Calculated properties

1. beta-Si3N4 (P63/m), C on Si's site next to a vacancy of Si: DFT-HSE06 (remark: some electrons of C_Si–v_Si(-6) may be the host's own; C_Si–v_Si(-6) may not be converged; C_Si–v_Si can rearrange into a lower defect) net spin moment at charge -6 0 Bohr magnetons
2. sinoite (disilicon dinitride oxide), antisite N on the O sublattice neighboring an Al substitutional on Si (NO–AlSi): DFT-HSE06 net spin moment at charge 0 2 Bohr magnetons, net spin moment at charge -1 1 Bohr magnetons, net spin moment at charge -2 0 Bohr magnetons
3. α-quartz GeO2 (P3121), P on Ge's site next to a vacancy of O: DFT-HSE06 (remark: P_Ge–v_O(0) is lower with its parts further apart) net spin moment at charge 0 1 Bohr magnetons
4. ordered Hf0.5Zr0.5O2 (No. 7), Si substitutional on Hf neighboring a F substitutional on O (SiHf–FO), atomically ordered alloy: DFT-HSE06 (remark: some electrons of F_O–Si_Hf(-3) may be the host's own; another spin is within 0.1 eV) net spin moment at charge -3 0 Bohr magnetons